First-principles data

1. antifluorite rubidium sulphide [Fm3̄m, #225]: r²SCAN net magnetic moment 0.00 μB per formula unit
2. Ti₂NbSb [P4/mmm, #123]: GGA-PBEsol net magnetic moment 0.00 μB per formula unit
3. Sr₂GeO₃ [P6₃cm, #185]: r²SCAN net magnetic moment 0.00 μB per formula unit
4. BiSb₃ [P2/m, #10]: r²SCAN net magnetic moment 0.00 μB per formula unit
5. copper sulphate [P2₁/m, #11]: PBEsol+D3 (remark: not the ground state) net magnetic moment 1.00 μB per formula unit
6. infinite-layer LaNiO₂: r²SCAN+U+rVV10 net magnetic moment 0.00 μB per formula unit
7. V₂Pd₄Au₃ [C2/m, #12]: r²SCAN net magnetic moment 0.00 μB per formula unit
8. Ba₃CeMnS₆ [R3̄c, #167]: r²SCAN+rVV10 net magnetic moment 5.00 μB per formula unit
9. beta-trilithium phosphate: GGA-PBE net magnetic moment 0.00 μB per formula unit
10. Ni₈Al [I4/mmm, #139]: DFT-LDA net magnetic moment 2.09 μB per formula unit
11. NbCoAl [Pnma, #62]: r²SCAN net magnetic moment 1.97 μB per formula unit
12. Re₂PtN [P6̄m2, #187]: r²SCAN net magnetic moment 0.00 μB per formula unit
13. Heusler MnCo₂Ti [Fm3̄m, #225]: revTPSS net magnetic moment 5.01 μB per formula unit
14. Cs2Co3HfF12 [R-3m]: r²SCAN (remark: another spin order may be lower) net magnetic moment 3.01 μB per formula unit
15. IrCo [R3̄m, #166]: r²SCAN (remark: other calculations of this phase find no net moment) net magnetic moment 2.06 μB per formula unit
16. Ti₃NbO₈ [Cmmm, #65]: GGA-PBEsol (remark: another spin order may be lower) net magnetic moment 0.90 μB per formula unit
17. CaBeSi [P6₃/mmc, #194]: GGA-PBE net magnetic moment 0.00 μB per formula unit
18. Ni5Ag4 [I4/mmm]: OFR2 (remark: another spin order may be lower) net magnetic moment 2.49 μB per formula unit
19. Co3Si2Ge [P-3m1]: HSE (remark: another spin order may be lower) net magnetic moment 2.83 μB per formula unit
20. 3R-niobium disulphide: r²SCAN (remark: the magnetic order is undecided) net magnetic moment 0.85 μB per formula unit
21. NaNi2AlO6 [P1]: r²SCAN+U+rVV10 net magnetic moment 0.00 μB per formula unit
22. YPdCu [Cmcm, #63]: r²SCAN net magnetic moment 0.00 μB per formula unit
23. Fe₈Rh₃Al [P4mm, #99]: r²SCAN net magnetic moment 24.75 μB per formula unit
24. Mg₄CuO₅ [I4/m, #87]: r²SCAN (remark: other calculations of this phase find no net moment) net magnetic moment 1.0 μB per formula unit
25. BiZn₂RhO₅ [P2₁/m, #11]: r²SCAN+rVV10 net magnetic moment 0.00 μB per formula unit
26. MgCo₂N₂ [P3̄m1, #164]: r²SCAN net magnetic moment 0.00 μB per formula unit
27. LiCuIn₂Se₄ [I4̄, #82]: r²SCAN+rVV10 net magnetic moment 0.00 μB per formula unit
28. CoNiPd [Imm2]: r²SCAN (remark: another spin order may be lower) net magnetic moment 3.08 μB per formula unit
29. Lu₂BeO₄ [Cmc2₁, #36]: r²SCAN net magnetic moment 0.00 μB per formula unit
30. LN-type zinc metastannate: r²SCANh net magnetic moment 0.00 μB per formula unit
31. GeSi₇ [I2₁3, #199]: r²SCAN+rVV10 net magnetic moment 0.00 μB per formula unit
32. RbTi₂Br₆ [C2/m, #12]: r²SCAN+U+rVV10 net magnetic moment 3.00 μB per formula unit